First-principles data

NaAgPtH6 (P312, No. 149) | r²SCAN (remark: without LO-TO splitting) | maximum zone-center phonon frequency (no LO-TO splitting) 2076 cm-1
amorphous cobalt-boron (76 at.% Co and 24 at.% B) | r²SCAN (remark: a learned potential made the glass) | harmonic heat capacity at 100 K 0.225 J g⁻¹ K⁻¹ | harmonic heat capacity at 150 K 0.322 J g⁻¹ K⁻¹ | harmonic heat capacity at 200 K 0.383 J g⁻¹ K⁻¹ | harmonic heat capacity at 250 K 0.421 J g⁻¹ K⁻¹ | harmonic heat capacity at room temperature 0.447 J g⁻¹ K⁻¹ | harmonic heat capacity at 400 K 0.477 J g⁻¹ K⁻¹
Ti2MoGe2 (P4/mbm) | r²SCAN | DOS at the Fermi level 0.32 per eV per atom
InGa2AlN2P2 (Pm) | r2SCAN+SOC | V/N 16.4 Å³/atom
GaAlAsP (R3m), interstitial N | r2SCAN, against HSE06's band edges | acceptor charge transition level referenced to the VBM 1.50 eV | energy separation between the deepest defect level and the nearest band edge 0.60 eV
Ca6MgAg5 (P2/m, No. 10) | r²SCAN | C46 -0.4 GPa
AcUN3 (Pm-3m) | r²SCAN | E_above_hull 52 meV per atom | cohesive energy of the solid 6.28 eV per atom | mass density 10.53 g/cc | formation energy per atom including spin-orbit coupling -1.645 eV per atom
Mg2Cd2Te3Se (C2, No. 5), T = 300 K | r2SCAN+rVV10 | lattice thermal conductivity along the a axis 3.9 W/mK | b-axis lattice thermal conductivity 4.2 W/mK | lattice thermal conductivity κl in the c direction 3.9 W/mK
La2NSeF (C2/m, No. 12), n-type conduction | HSE06 + spin-orbit coupling | Seebeck coefficient α for a doping density of 1e+18/cm³ at 600 K -645 uV/K | Seebeck coefficient α for a doping density of 1e+19/cm³ at 600 K -448 uV/K | Seebeck coefficient α for a doping density of 1e+20/cm³ at 600 K -259 uV/K | Seebeck coefficient α for a doping density of 1e+21/cm³ at 600 K -110 uV/K
beta-Ga2O3 (C2/m), Zn on Ga's site next to Zn on Ga's site | r²SCAN | trap level Et − Ev (0/-) 0.53 eV | trap level Et − Ev (-/2-) 1.00 eV
cubic Fe(111)/cubic BAs(111)B stack, lattice match 2 | r2SCAN+rVV10 (remark: this method failed a lab check: work of separation) | ideal work of separation (W_sep) 3.39 J m-2
LaIrF6 (Fm-3m) | r²SCAN | zz component of the La electric-field-gradient tensor in its principal axis system 0.00 ×10²¹ V/m² | zz component of the Ir electric-field-gradient tensor in its principal axis system 0.00 ×10²¹ V/m² | zz component of the F electric-field-gradient tensor in its principal axis system 15.1 ×10²¹ V/m² | quadrupole asymmetry parameter for fluorine 0.00
Na3RuH7 (P42/mnm, No. 136) | r²SCAN | dω/dP of the highest-frequency phonon 25.4 cm-1/GPa | mode Grüneisen parameter γ of the highest optical phonon 0.38 | minimum mode Grüneisen parameter γ_min (ω ≥ 50 cm-1) 0.15 | bulk modulus 31 GPa
MnNi0.25Pd0.75 (P4/mmm, No. 123), random solid solution | r²SCAN | mixing energy per atom (ΔE_mix) 32.1 meV per atom | ΔH_mix/[x(1 − x)] 0.342 eV per shared site | net spin magnetic moment per atom 0.00 μB/atom | mass density 8.83 g/cc | relative excess volume V^E/V_Vegard -0.8 %
Tl2CdMnBr6 (R-3, No. 148) | r2SCAN+U+rVV10 | average electron effective mass 0.51 m₀
Ca5P8 (C2/m, No. 12), biaxial ε∥ = +2%, (001) plane | r²SCAN | calculated band gap Eg 1.49 eV